Simulation summary

tetragonal K2NbCl6 (space group P4/mnc) / r2SCAN+rVV10 (remark: may be too low, without LO-TO splitting) / highest lattice vibrational frequency: 363 cm^-1
antiperovskite Sr3BiN / r2SCAN+rVV10 / highest lattice vibrational frequency: 414 cm^-1 / maximum ωLO(Γ): 345 cm^-1 / average phonon wavenumber: 145 cm^-1 / ΘD from the first moment of the phonon DOS: 278 K / largest phonon band gap: 25 cm^-1 / ZPVE: 26.9 meV/atom
Hg(AsF6)Br (space group P1) / r2SCAN+rVV10 / highest lattice vibrational frequency: 745 cm^-1 / maximum ωLO(Γ): 745 cm^-1
rhombohedral Ba4PdO6 (space group R-3c) / r2SCAN / highest lattice vibrational frequency: 509 cm^-1 / maximum ωLO(Γ): 509 cm^-1 / average phonon wavenumber: 244 cm^-1 / ΘD from the first moment of the phonon DOS: 468 K / largest phonon band gap: 8 cm^-1 / ZPVE: 45.4 meV/atom
Li2O2 (space group P-6m2) / r2SCAN / highest lattice vibrational frequency: 843 cm^-1 / average phonon wavenumber: 401 cm^-1 / ΘD from the first moment of the phonon DOS: 769 K / largest phonon band gap: 123 cm^-1 / ZPVE: 74.6 meV/atom / cV(298 K): 1.59 J/g·K
tetragonal CuGaGeTe4 (space group I-4) / r2SCAN+rVV10 / highest lattice vibrational frequency: 232 cm^-1 / maximum ωLO(Γ): 232 cm^-1 / average phonon wavenumber: 128 cm^-1 / ΘD from the first moment of the phonon DOS: 246 K / largest phonon band gap: 19 cm^-1 / ZPVE: 23.9 meV/atom
orthorhombic ZnInON (space group Pca21) / r2SCAN / highest lattice vibrational frequency: 624 cm^-1 / maximum ωLO(Γ): 616 cm^-1 / average phonon wavenumber: 321 cm^-1 / ΘD from the first moment of the phonon DOS: 615 K / largest phonon band gap: 89 cm^-1 / ZPVE: 59.6 meV/atom
monoclinic V3Si2O8 (space group Pc) / r2SCAN+U / highest lattice vibrational frequency: 1038 cm^-1 / maximum ωLO(Γ): 1023 cm^-1 / average phonon wavenumber: 468 cm^-1 / ΘD from the first moment of the phonon DOS: 897 K / largest phonon band gap: 111 cm^-1 / ZPVE: 87.0 meV/atom
monoclinic LuWO4 (space group P2/c) / r2SCAN+U / highest lattice vibrational frequency: 840 cm^-1 / average phonon wavenumber: 358 cm^-1 / ΘD from the first moment of the phonon DOS: 687 K / largest phonon band gap: 10 cm^-1 / ZPVE: 66.6 meV/atom / cV(298 K): 0.270 J/g·K
Na3B20 (space group Cmmm) / r2SCAN / highest lattice vibrational frequency: 1262 cm^-1 / average phonon wavenumber: 609 cm^-1 / ΘD from the first moment of the phonon DOS: 1169 K / largest phonon band gap: 0 cm^-1 / ZPVE: 113.3 meV/atom / cV(298 K): 1.08 J/g·K
monoclinic YIn3S6 (space group P21/m) / r2SCAN / highest lattice vibrational frequency: 346 cm^-1 / maximum ωLO(Γ): 345 cm^-1 / average phonon wavenumber: 188 cm^-1 / ΘD from the first moment of the phonon DOS: 361 K / largest phonon band gap: 6 cm^-1 / ZPVE: 35.0 meV/atom
orthorhombic EuDy2S4 (space group Pnma) / r2SCAN (remark: may be too low, without LO-TO splitting) / highest lattice vibrational frequency: 342 cm^-1
orthorhombic TaNiP (space group Pnma) / r2SCAN (remark: may be too low, without LO-TO splitting) / highest lattice vibrational frequency: 419 cm^-1
monoclinic HfS2 (space group P21/m) / r2SCAN / highest lattice vibrational frequency: 370 cm^-1 / maximum ωLO(Γ): 368 cm^-1 / average phonon wavenumber: 217 cm^-1 / ΘD from the first moment of the phonon DOS: 417 K / largest phonon band gap: 59 cm^-1 / ZPVE: 40.4 meV/atom
rhombohedral BaSrO2 (space group R-3m) / r2SCAN / highest lattice vibrational frequency: 439 cm^-1 / maximum ωLO(Γ): 439 cm^-1 / average phonon wavenumber: 189 cm^-1 / ΘD from the first moment of the phonon DOS: 363 K / largest phonon band gap: 0 cm^-1 / ZPVE: 35.2 meV/atom
monoclinic Ba2NbN3 (space group C2/c) / r2SCAN / highest lattice vibrational frequency: 900 cm^-1 / maximum ωLO(Γ): 900 cm^-1 / average phonon wavenumber: 281 cm^-1 / ΘD from the first moment of the phonon DOS: 539 K / largest phonon band gap: 157 cm^-1 / ZPVE: 52.3 meV/atom
Ba8Te4Se3S (space group R-3m) / r2SCAN+rVV10 / highest lattice vibrational frequency: 182 cm^-1 / maximum ωLO(Γ): 182 cm^-1 / average phonon wavenumber: 93 cm^-1 / ΘD from the first moment of the phonon DOS: 179 K / largest phonon band gap: 0 cm^-1 / ZPVE: 17.3 meV/atom
monoclinic LaMnF5 (space group C2/c) / r2SCAN+U / highest lattice vibrational frequency: 562 cm^-1 / maximum ωLO(Γ): 562 cm^-1 / average phonon wavenumber: 216 cm^-1 / ΘD from the first moment of the phonon DOS: 415 K / largest phonon band gap: 0 cm^-1 / ZPVE: 40.2 meV/atom
orthorhombic Ba2MgSe3 (space group Pnma) / r2SCAN+rVV10 / highest lattice vibrational frequency: 313 cm^-1 / maximum ωLO(Γ): 313 cm^-1 / average phonon wavenumber: 131 cm^-1 / ΘD from the first moment of the phonon DOS: 252 K / largest phonon band gap: 81 cm^-1 / ZPVE: 24.4 meV/atom
monoclinic Zn2MnTa2O8 (space group C2/c) / r2SCAN+U / highest lattice vibrational frequency: 850 cm^-1 / average phonon wavenumber: 347 cm^-1 / ΘD from the first moment of the phonon DOS: 665 K / largest phonon band gap: 49 cm^-1 / ZPVE: 64.5 meV/atom / cV(298 K): 0.371 J/g·K
orthorhombic Rh2O3 (space group Pbcn) / r2SCAN / highest lattice vibrational frequency: 667 cm^-1 / maximum ωLO(Γ): 667 cm^-1 / average phonon wavenumber: 415 cm^-1 / ΘD from the first moment of the phonon DOS: 796 K / largest phonon band gap: 97 cm^-1 / ZPVE: 77.2 meV/atom
orthorhombic CaPtO3 (space group Pnma) / r2SCAN / highest lattice vibrational frequency: 656 cm^-1 / maximum ωLO(Γ): 656 cm^-1 / average phonon wavenumber: 347 cm^-1 / ΘD from the first moment of the phonon DOS: 666 K / largest phonon band gap: 25 cm^-1 / ZPVE: 64.5 meV/atom
monoclinic Ca2CuRuO6 (space group P21/c) / r2SCAN (remark: may be too low, without LO-TO splitting) / highest lattice vibrational frequency: 661 cm^-1
orthorhombic BaCaMgSbP (space group Cmc21) / r2SCAN+rVV10 / highest lattice vibrational frequency: 332 cm^-1 / maximum ωLO(Γ): 332 cm^-1 / average phonon wavenumber: 159 cm^-1 / ΘD from the first moment of the phonon DOS: 306 K / largest phonon band gap: 0 cm^-1 / ZPVE: 29.6 meV/atom